Simulation summary

| Formula | Space group | Functional | Result |
|---|---|---|---|
| In1 O4 Tl5 | C2/m, #12 | r2SCAN+rVV10 | hole mass (along b) 0.30 m_e; hole mass (at 4° from c) 0.59 m_e; hole mass (at 4° from the normal to the bc plane) 7.1 m_e |
| Cu1 Li1 O4 Pt1 | Imma, #74 | r2SCAN | hole mass (along a) 0.84 m_e; hole mass (along c) 2.7 m_e; hole mass (along b) 5.5 m_e |
| Fe1 N3 Np1 Rb1 | P-1, #2 | r2SCAN | hole mass (along a) 1.1 m_e; hole mass (at 10° from the normal to the ab plane) 14 m_e; hole mass (at 11° from b) 44 m_e |
| O9 P3 Y1 | C222<sub>1</sub>, #20 | r2SCAN | hole mass (along b) 1.8 m_e; hole mass (along a) 3.1 m_e |
| C44H28LiN4 | P-1 | r2SCAN+rVV10 | hole mass (at 13° from c) 11 m_e; hole mass (at 22° from [110]) 18 m_e |
| Li2CoCrO4 | P2/m | r2SCAN+U | hole mass (along b) 2.2 m_e; hole mass (at 8° from [101]) 27 m_e |
| Br4 Hg1 Zr2 | C2/m, #12 | r2SCAN+rVV10 | hole mass (at 3° from the normal to the ab plane) 0.86 m_e; hole mass (along b) 1.0 m_e; hole mass (at 3° from a) 1.7 m_e |
| Bi1 Li4 S8 Y3 | R-3m, #166 | r2SCAN | hole mass (in the ab plane) 0.64 m_e; hole mass (along c) 1.2 m_e |
| GaOF | Pmmn | r2SCAN+rVV10 | hole mass (along a) 0.65 m_e; hole mass (along b) 2.8 m_e |
| Br6 Ce1 La1 | P-6, #174 | r2SCAN+U | hole mass (along c) 12 m_e |
| Bi2 Ga1 K3 | Ibam, #72 | r2SCAN+rVV10 | hole mass (along b) 0.91 m_e; hole mass (along c) 1.9 m_e; hole mass (along a) 2.9 m_e |
| C<sub>14</sub>H<sub>18</sub>MgO<sub>6</sub> | P2<sub>1</sub>/c, #14 | r2SCAN+rVV10 | hole mass (along b) 1.9 m_e; hole mass (at 2° from c) 6.5 m_e |